Computed values

* orthorhombic FeCa<sub>3</sub>Ge<sub>2</sub>O<sub>8</sub> (space group Pmc2<sub>1</sub>, orthorhombic): r2SCAN+U D<sub>calc</sub> 3.93 g/cm³, formation energy with respect to competing phases 55 meV per atom
* rhombohedral Ac<sub>3</sub>CeO<sub>6</sub> (space group R-3, rhombohedral): DFT-HSE06 calculated band gap 1.86 eV
* ZrTa5Si4 (space group P4/m): DFT-r2SCAN volume per atom 16.1 Å^3/atom
* orthorhombic Al<sub>3</sub>LaCaO<sub>7</sub> (space group Cmm2, orthorhombic), (100) surface plane, outermost layer half a plane of O, subsurface AlO, from the bulk band edges: DFT-r2SCAN surface ionization energy 6.58 eV
* cubic CeNi₄PdH₇ (space group F4̄3m, cubic): DFT-r2SCAN electric field gradient V<sub>zz</sub> at Ce 0.00 ×10²¹ V/m², electric field gradient V<sub>zz</sub> at Ni 0.19 ×10²¹ V/m², electric field gradient asymmetry η at the nickel nucleus 0.00, Ni quadrupolar coupling constant C<sub>Q</sub> (absolute value) 0.734 MHz, highest Ni NQR frequency 0.367 MHz, electric field gradient V<sub>zz</sub> at Pd 0.00 ×10²¹ V/m²
* orthorhombic WNiRb<sub>2</sub>S<sub>4</sub> (space group Fddd, orthorhombic): r2SCAN+rVV10 m<sub>e</sub>* 1.80 mₑ
* tetragonal Zr<sub>2</sub>Si (space group I4/mcm, tetragonal), neutral Si vacancy defect, Si-rich: DFT-r2SCAN defect formation energy without geometry optimisation 3.69 eV, ΔM<sub>net</sub> 0.0 μ_B
* tetragonal AlInSb<sub>2</sub> (space group I-42d, tetragonal): DFT-r2SCAN formation enthalpy -0.26 eV atom⁻¹
* monoclinic Zn<sub>2</sub>Mg<sub>2</sub>S<sub>3</sub>Se (space group Pm, monoclinic), -1.6% uniaxial strain along [010]: DFT-r2SCAN volume per atom 21.8 Å^3/atom
* rhombohedral OsNiF<sub>6</sub> (space group R-3, rhombohedral): r2SCAN+U magnetic moment per atom 0.00 Bohr magnetons per atom
* trigonal SiGe<sub>3</sub> (space group P3m1, trigonal), +3% biaxial strain in the (0001) plane, other dimensions held: GFN1-xTB (tight binding) total energy per atom referenced to zero strain 21.00 meV per atom, mean in-plane stress (negative in compression) 4.307 GPa
* monoclinic Li₄PtHfO₆ (space group C2, monoclinic): DFT-r2SCAN effective electron mass at 6° to the [101] direction 1.2 mₑ, electron m* (∥ b) 3.9 mₑ, effective electron mass at 6° to the [10−1] direction 11 mₑ
* cubic AgNa<sub>6</sub>Br<sub>8</sub> (space group Fm-3m, cubic): r2SCAN+rVV10 silver 4d occupation number per atom 9.7, silver 4d band centre (filled states only, Fermi level at zero) -3.20 eV, bromine 4p occupation number per atom 5.7, bromine 4p band centre (filled states only, Fermi level at zero) -1.88 eV
* triclinic C<sub>10</sub>H<sub>8</sub>Cl<sub>3</sub>NOS (space group P-1, triclinic): r2SCAN+rVV10 splitting of the top two valence bands 0.00 eV
* orthorhombic CuLa<sub>2</sub>Si<sub>3</sub> (space group Imm2, orthorhombic): DFT-r2SCAN Drude plasma frequency 3.13 eV, square root of the mean-square Fermi velocity 4.11 ×10⁵ m/s, resistivity–mean free path product (ρλ) 22.8 ×10⁻¹⁶ Ω m², minimum plasma frequency 2.70 eV, max. plasma freq. 3.42 eV, resistivity scaling figure of merit ρλ for the best axis 19.4 ×10⁻¹⁶ Ω m²
* tetragonal AuAg<sub>2</sub>SiTe<sub>4</sub> (space group I-42m, tetragonal): r2SCAN+rVV10 CIE 1976 lightness 60, a* coordinate in CIELAB color space 4, CIE 1976 b* coordinate -1, chroma C* 4